Simulation summary

| Crystal | Symmetry | Theory | Remark | Result |
|---|---|---|---|---|
| Pb₂Cd₂Rb₃Cs | Pm, no. 6 | r²SCAN | - | electron effective mass m_e* along the b direction 0.33 m_0; m_e* (5° from [101̄]) 0.43 m_0; m_e* (7° from [101]) 0.94 m_0 |
| GaN–amorphous Zr₀.₇Mg₀.₃O₁.₇ interface | - | r2SCAN with hybrid band edges | a learned potential made the glass; this method failed a lab check: barrier for electrons | conduction band discontinuity (insulator relative to the semiconductor) 1.399 eV |
| ZrIr₃(100) grown on Ru(101̄0), coincidence cell 3 | - | r2SCAN+rVV10 | - | interfacial work of separation 5.87 J/m²; shortest interatomic distance across the interface 2.55 Å; interfacial contact potential 0.289 eV |
| Ni₇Ti₆ | R3̄m, no. 166 | r²SCAN | - | formation energy -0.4 eV per atom |